Task: estimate the r2SCAN+rVV10 result for NaLiNb2O6 [R3] (window: 275 335).
Answer: wavenumber of the most intense Raman band in the 275–335 cm⁻¹ region 287 1/cm, absolute Raman efficiency of the dominant line in the 275–335 cm⁻¹ window 148.1 10⁻⁹ per cm and steradian, total Raman dS/dΩ (non-LO modes, 275–335 cm⁻¹) 267.7 10⁻⁹ per cm and steradian, area fraction of the most intense Raman band in the 275–335 cm⁻¹ range among all bands above 50 cm⁻¹ (excluding longitudinal modes) 2 % and maximum zone-center phonon frequency without the nonanalytic correction 908 1/cm